crystal & space group & method & remark & result \\
\hline
BiNiF$_5$ & C2/c, No. 15 & hybrid DFT (HSE06) & - & computed direct gap E$_g$^dir 5.50 eV; computed SOC-corrected band gap 4.92 eV \\
Hf$_3$Pd$_4$Bi$_4$ & I$\bar{4}$2m, No. 121 & hybrid DFT (HSE06) & - & computed direct gap E$_g$^dir 0.96 eV; computed SOC-corrected band gap 0.36 eV; computed E$_g$^dir (with SOC) 0.92 eV \\
CuMgF$_4$ & C2/m, No. 12 & r²SCAN+U & - & computed direct gap E$_g$^dir 3.22 eV \\
C$_{26}$H$_{22}$Cl$_2$IrN$_6$ & P$\bar{1}$, No. 2 & hybrid DFT (HSE06) & - & computed direct gap E$_g$^dir 1.24 eV; computed SOC-corrected band gap 0.90 eV \\
DyMo$_2$SbO$_9$ & C2/c, No. 15 & DFT (r2SCAN) & 4f levels left out & computed direct gap E$_g$^dir 3.49 eV; computed SOC-corrected band gap 3.43 eV; computed E$_g$^dir (with SOC) 3.48 eV \\
Ca3Te2Se & Immm & hybrid DFT (HSE06) & - & computed direct gap E$_g$^dir 2.95 eV; computed SOC-corrected band gap 2.10 eV; computed E$_g$^dir (with SOC) 2.80 eV \\
Ba$_3$AsN & Pnma, No. 62 & hybrid DFT (HSE06) & - & computed direct gap E$_g$^dir 1.07 eV \\
NpAm$_6$O$_{12}$ & R$\bar{3}$, No. 148 & hybrid DFT (HSE06) & - & computed direct gap E$_g$^dir 1.38 eV \\
lutetium oxybromide (LuOBr) & R$\bar{3}$m, No. 166 & hybrid DFT (HSE06) & - & computed direct gap E$_g$^dir 5.16 eV \\
C2H8AsNO6 & P21/c & hybrid DFT (HSE06) & - & computed direct gap E$_g$^dir 6.35 eV; computed SOC-corrected band gap 6.31 eV \\
C$_6$H$_{18}$CoHgN$_4$S$_5$Sb$_2$ & P$\bar{1}$, No. 2 & hybrid DFT (HSE06) & - & computed direct gap E$_g$^dir 2.79 eV; computed SOC-corrected band gap 2.76 eV \\
Pr$_2$MoB$_2$O$_9$ & P$\bar{1}$, No. 2 & hybrid DFT (HSE06) & 4f levels left out & computed direct gap E$_g$^dir 4.80 eV \\